We ran r²SCAN on GeTaF$_7$ in P2$_1$, monoclinic (remark: signs depend on the cell's orientation) and found that its second-harmonic coefficient (d22) is -2.12 pm/V, its second-harmonic coefficient (d23) is 0.55 pm/V, its second-harmonic coefficient (d16) is -0.14 pm/V and its second-harmonic coefficient (d14) is 0.08 pm/V.

When the strontium iron ruthenium oxide Sr$_4$Fe$_3$RuO$_{12}$ in P4/mmm, tetragonal is calculated with r²SCAN+U, the resistivity times mean free path along worst axis is 227 ×10⁻¹⁶ Ω m² and the spin polarisation of current is 39 %.

When C16H10HgN4O2 in P-1 (at 3 GPa) is calculated with r²SCAN+D3(BJ), the electron effective mass is 0.68 m_e.

We ran r²SCAN on Ga3Mg2Tc in R-3m and found that its reflectance (450 nm) is 46 %, its reflectance (550 nm) is 44 %, its reflectance (633 nm) is 45 % and its reflectance (650 nm) is 46 %.